Computed values

At the r²SCAN+rVV10 level, Na₂PaBr₆ in No. 163 shows an electrons per atom (filled shells, Pa 6d) of 2.2, an electrons per atom (filled shells, Pa 5f) of 1.8, a band centre from the valence band top (filled shells, Pa 5f) of -1.29 eV, an electrons per atom (filled shells, Br 4p) of 5.4 and a band centre from the valence band top (filled shells, Br 4p) of -3.38 eV.
At the DFT (r2SCAN) level, Eu₂BN₂Br in No. 166 shows an electrons per atom (filled shells, Eu 5d) of 1.0, a band centre from the valence band top (filled shells, Eu 5d) of -5.18 eV, an electrons per atom (filled shells, Eu 4f) of 6.9, a band centre from the valence band top (filled shells, Eu 4f) of -0.21 eV, an electrons per atom (filled shells, B 2p) of 1.4 and a band centre from the valence band top (filled shells, B 2p) of -5.45 eV.
At the r²SCAN+rVV10 level, C₃₃H₂₄N₄ in No. 1 shows an electrons per atom (filled shells, C 2p) of 2.8, a band centre from the valence band top (filled shells, C 2p) of -4.97 eV, an electrons per atom (filled shells, H 1s) of 0.7, a band centre from the valence band top (filled shells, H 1s) of -5.97 eV, an electrons per atom (filled shells, N 2p) of 3.5 and a band centre from the valence band top (filled shells, N 2p) of -3.46 eV.
At the DFT (r2SCAN) level, TiMn3Ir2Al2 in P-4m2 shows an electrons per atom (filled shells, Ti 3d) of 2.9, a band centre from the Fermi level (filled shells, Ti 3d) of -2.59 eV, an electrons per atom (filled shells, Mn 3d) of 5.6, a band centre from the Fermi level (filled shells, Mn 3d) of -3.19 eV, an electrons per atom (filled shells, Ir 5d) of 8.1 and a band centre from the Fermi level (filled shells, Ir 5d) of -3.51 eV.
At the DFT (r2SCAN) level, La₅Pt₄AuAl₁₅ in No. 107 shows an electrons per atom (filled shells, Au 5d) of 9.5, a band centre from the Fermi level (filled shells, Au 5d) of -5.68 eV, an electrons per atom (filled shells, Al 3p) of 2.2 and a band centre from the Fermi level (filled shells, Al 3p) of -2.99 eV.
At the r²SCAN+rVV10 level, Sr₅PbTe₆ in No. 12 shows an electrons per atom (filled shells, Pb 6s) of 2.0, a band centre from the valence band top (filled shells, Pb 6s) of -6.98 eV, an electrons per atom (filled shells, Pb 6p) of 1.7, an electrons per atom (filled shells, Te 5s) of 1.8, a band centre from the valence band top (filled shells, Te 5s) of -9.71 eV and an electrons per atom (filled shells, Te 5p) of 5.3.
According to DFT (r2SCAN), Sc6In2B in Fm-3m has an electrons per atom (filled shells, B 2p) of 2.8 and a band centre from the Fermi level (filled shells, B 2p) of -2.03 eV.
At the DFT (r2SCAN) level, Ac₂NpPuN₆ in No. 14 shows an electrons per atom (filled shells, Np 5f) of 3.9, a band centre from the valence band top (filled shells, Np 5f) of -1.40 eV, an electrons per atom (filled shells, Pu 6d) of 1.8, a band centre from the valence band top (filled shells, Pu 6d) of -3.46 eV, an electrons per atom (filled shells, Pu 5f) of 5.0 and a band centre from the valence band top (filled shells, Pu 5f) of -1.64 eV.